Computed values

1. BiHgCs (Cmcm, #63): r²SCAN+rVV10 total magnetization 0.00 μB per formula unit